Q: What does HSEsol give for InZn2NaTe4 in I-4, No. 82?
A: The magnetic moment is 0.00 μB/formula unit.

Q: What does vdW-DF-C09 give for BiNiO4 in I41md, No. 109?
A: The total spin moment is 0.85 μB per formula unit.

Q: What does r2SCAN give for Sc2CuSi2 in P4/mbm?
A: The total magnetic moment is 0.00 μB/formula unit.

Task: estimate the r2SCAN result for RhNaKH5 in Cm, No. 8.
Answer: magnetic moment per formula unit 0.00 μB